{"formula": "HfTaZn₄ intermetallic", "sg": "F4̄3m", "xc": "r²SCAN", "DOS at EF [per eV per atom]": 0.52}
{"formula": "GeAsS", "sg": "Pnna", "case": "p-type carriers", "xc": "r2SCAN with spin–orbit coupling", "Seebeck coefficient (1e+18 cm⁻³ doping, 300 K) [uV/K]": 608, "Seebeck coefficient (1e+19 cm⁻³ doping, 300 K) [uV/K]": 414, "Seebeck coefficient (1e+20 cm⁻³ doping, 300 K) [uV/K]": 245, "Seebeck coefficient (1e+21 cm⁻³ doping, 300 K) [uV/K]": 116}
{"formula": "PtN₂H₈O₂Cl₂", "sg": "P2₁/m", "xc": "r2SCAN+rVV10", "average N Bader charge [e]": -1.11, "average H Bader charge [e]": 0.50, "average Pt Bader charge [e]": 1.41, "average O Bader charge [e]": -1.08, "average Cl Bader charge [e]": -0.52}
{"formula": "TiP2O7", "sg": "C2/c", "xc": "r²SCAN", "E_above_hull [meV atom⁻¹]": 17, "atomization energy per atom [eV per atom]": 5.81, "volumetric mass density [g/cm^3]": 3.25, "experiment": "TiP2O7 (cubic, Pa-3): density = 3.106 g/cm³ (x-ray data)"}